- Fr2PdSe2 [Immm]: r2SCAN+rVV10 density of states effective mass for electrons 3.2 mₑ, Nc at room temperature 1.4e+20 cm^-3, energy separation to the next conduction band 2.00 eV, hole effective mass 0.98 mₑ, hole density-of-states effective mass 0.97 mₑ, valence-band effective DOS at room temperature 2.4e+19 cm^-3
- Sr2Mn2O4Se [Pnma]: r2SCAN density of states effective mass for electrons 3.1 mₑ, Nc at room temperature 1.4e+20 cm^-3, energy difference from the first conduction band to the next with the same spin 0.11 eV, hole effective mass 0.87 mₑ, hole density-of-states effective mass 2.2 mₑ, valence-band effective DOS at room temperature 8.1e+19 cm^-3